VZrCN (11-20) surface [#166], 6.2 Å thick | PBEsol+DMFT | γ 7.616 mJ/(mol K²)
Ti$_3$CS [#63] | r²SCAN | E$_{hull}$ 0.0 meV per atom | cohesive energy 6.09 eV atom⁻¹ | electronic density of states at the Fermi level N(E$_F$) 0.43 per eV per atom | bare Sommerfeld coefficient 5.10 mJ/(mol K²) | D$_{calc}$ 4.83 g/cm3
TiTlBr6 [R-3] | PBEsol+DMFT | γ 9.240 mJ/(mol K²)
Ca2NiRh [Immm] | PBEsol+DMFT | γ 5.152 mJ/(mol K²)
BaCuTeO$_6$ [#149] | PBEsol+DMFT | γ 11.907 mJ/(mol K²)
SrNiSn [#12] | PBEsol+DMFT | γ 5.310 mJ/(mol K²)
Mg3O2S [Immm] | PET-MAD, harmonic, at constant volume, on a structure that the potential relaxed and DFT didn't | harmonic heat capacity at 298 K by a learned potential 118.2 J/(mol K)
Ti$_2$ON [#166] | r²SCAN, harmonic, at constant volume | C$_V$(298 K) from r2SCAN harmonic phonons 76.0 J/(mol K)
Mg$_2$Zn$_2$Ga$_3$ [#12] | r²SCAN | E$_{hull}$ 104 meV per atom | cohesive energy 2.16 eV atom⁻¹ | electronic density of states at the Fermi level N(E$_F$) 0.32 per eV per atom | bare Sommerfeld coefficient 5.25 mJ/(mol K²) | D$_{calc}$ 5.17 g/cm3
Y2Fe3Al [P63/mmc] | r²SCAN | E$_{hull}$ 53 meV per atom | cohesive energy 4.43 eV atom⁻¹ | electronic density of states at the Fermi level N(E$_F$) 0.66 per eV per atom | bare Sommerfeld coefficient 9.36 mJ/(mol K²) | D$_{calc}$ 5.87 g/cm3
PrBi$_2$O$_4$I [#123] | r²SCAN | heat capacity C$_v$ at 50 K 56.8 J/(mol K) | heat capacity C$_v$ at 100 K 100.8 J/(mol K) | heat capacity C$_v$ at 200 K 152.0 J/(mol K) | heat capacity C$_v$ at 298 K 173.6 J/(mol K) | heat capacity C$_v$ at 600 K 192.0 J/(mol K) | heat capacity C$_v$ at 1000 K 196.8 J/(mol K)
Sc$_3$Hf$_3$MnSb$_2$ [#189] | r²SCAN | E$_{hull}$ 50 meV per atom | cohesive energy 4.94 eV atom⁻¹ | electronic density of states at the Fermi level N(E$_F$) 0.85 per eV per atom | bare Sommerfeld coefficient 17.91 mJ/(mol K²) | D$_{calc}$ 8.11 g/cm3 | ΔE$_f$ with SOC -0.550 eV atom⁻¹
NbSi$_2$C$_3$ (010) surface [#44], 9.7 Å thick | PBEsol+DMFT | γ 3.408 mJ/(mol K²)
Ir$_6$NiGa$_5$, film with its surfaces parallel to the (001) planes, parent-cubic {110} orientation, thickness of about 13 Å, with replacement of the outermost gallium by indium | PBEsol+DMFT | γ 23.14 mJ/(mol K²)
Ti3Pd2 [P4/mmm], (110) surface, 4.0 Å film | PBEsol+DMFT | γ 47.460 mJ/(mol K²)
amorphous La80Mg12Sr8 oxynitride with 6% N | r²SCAN+rVV10 (remark: a learned potential made the glass) | S$_{vib}$(300 K) 3.21 k_B per atom | ZPVE 48.4 meV per atom
ordered Ta$_{0.75}$Nb$_{0.25}$ [#63] | PBEsol+DMFT | γ 3.600 mJ/(mol K²)
Rb5RuO4 [P4/nmm] | r²SCAN+rVV10 | E$_{hull}$ 54 meV per atom | cohesive energy 3.45 eV atom⁻¹ | electronic density of states at the Fermi level N(E$_F$) 0.57 per eV per atom | bare Sommerfeld coefficient 13.4 mJ/(mol K²) | D$_{calc}$ 2.91 g/cm3
Ca2CuIrO6 [P21/c] | r²SCAN | E$_{hull}$ 28 meV per atom | cohesive energy 5.05 eV atom⁻¹ | electronic density of states at the Fermi level N(E$_F$) 0.10 per eV per atom | bare Sommerfeld coefficient 2.4 mJ/(mol K²) | D$_{calc}$ 6.31 g/cm3 | ΔE$_f$ with SOC -1.835 eV atom⁻¹
Mn2 Na3 Te6 U1 [No. 12] | r²SCAN+rVV10 | E$_{hull}$ 21 meV per atom | cohesive energy 3.49 eV atom⁻¹ | electronic density of states at the Fermi level N(E$_F$) 0.11 per eV per atom | bare Sommerfeld coefficient 3.1 mJ/(mol K²) | D$_{calc}$ 5.71 g/cm3 | ΔE$_f$ with SOC -0.885 eV atom⁻¹
ScV$_2$Ga$_4$ [#139], 8 GPa | PBEsol+DMFT | γ 10.381 mJ/(mol K²)
ZrTiSi$_2$O$_8$ [#71] | r²SCAN | wavenumber of the lowest-lying optical phonon at the Brillouin zone centre (negative if imaginary) 47.98 cm⁻¹ | α$_V$/3 (300 K) 4.878 ppm/K | heat-capacity-weighted average of the mode Grüneisen parameters at 300 K 1.305 | C$_P$(T = 300 K) 204.2 J/(mol K) | absolute entropy at 298.15 K 159.6 J/(mol K)
NbRu8 [I4/mmm] | PBEsol+DMFT | γ 29.061 mJ/(mol K²)
CoPt4 [R-3m] | PBEsol+DMFT | γ 61.50 mJ/(mol K²)
Pb2CrO5 [C2/m] | r²SCAN | heat capacity C$_v$ at 50 K 60.0 J/(mol K) | heat capacity C$_v$ at 100 K 96.0 J/(mol K) | heat capacity C$_v$ at 200 K 136.0 J/(mol K) | heat capacity C$_v$ at 298 K 157.6 J/(mol K) | heat capacity C$_v$ at 600 K 184.8 J/(mol K) | heat capacity C$_v$ at 1000 K 193.6 J/(mol K)
HfZrCCl$_2$ [#156] | r²SCAN+rVV10 | E$_{hull}$ 0.0 meV per atom | cohesive energy 6.36 eV atom⁻¹ | electronic density of states at the Fermi level N(E$_F$) 0.26 per eV per atom | bare Sommerfeld coefficient 3.00 mJ/(mol K²) | D$_{calc}$ 6.50 g/cm3 | ΔE$_f$ with SOC -1.760 eV atom⁻¹
Sr$_2$Au$_4$Al$_3$Sn [#115] | r²SCAN | E$_{hull}$ 40 meV per atom | cohesive energy 3.79 eV atom⁻¹ | electronic density of states at the Fermi level N(E$_F$) 0.35 per eV per atom | bare Sommerfeld coefficient 8.3 mJ/(mol K²) | D$_{calc}$ 8.74 g/cm3 | ΔE$_f$ with SOC -0.685 eV atom⁻¹
TaMoFe$_4$ [#164] | PBEsol+DMFT | γ 34.074 mJ/(mol K²)
GeSeS [#14] | r²SCAN+rVV10 | heat capacity C$_v$ at 50 K 23.1 J/(mol K) | heat capacity C$_v$ at 100 K 42.3 J/(mol K) | heat capacity C$_v$ at 200 K 61.2 J/(mol K) | heat capacity C$_v$ at 298 K 67.8 J/(mol K) | heat capacity C$_v$ at 600 K 72.9 J/(mol K) | heat capacity C$_v$ at 1000 K 74.1 J/(mol K)
Au3In with Fe on 9 of 18 Au sites | r²SCAN (remark: it fails the test of stability) | relative volume change upon formation from the pure elements -5.57 % | formation enthalpy 0.0235 eV/atom | energy above competing phases 0.1585 eV/atom
magnesium tantalate (MgTa2O6) [#31] | r²SCAN | phonon entropy at 50 K 9.9 J/(mol K) | phonon entropy at 100 K 38.7 J/(mol K) | phonon entropy at 200 K 106.2 J/(mol K) | phonon entropy at 298 K 166.5 J/(mol K) | phonon entropy at 600 K 299.7 J/(mol K) | phonon entropy at 1000 K 408.6 J/(mol K)
Sr$_2$Ca$_3$Au$_4$ [#14] | r²SCAN | E$_{hull}$ 0.0 meV per atom | cohesive energy 3.42 eV atom⁻¹ | electronic density of states at the Fermi level N(E$_F$) 0.51 per eV per atom | bare Sommerfeld coefficient 10.80 mJ/(mol K²) | D$_{calc}$ 7.17 g/cm3 | ΔE$_f$ with SOC -0.810 eV atom⁻¹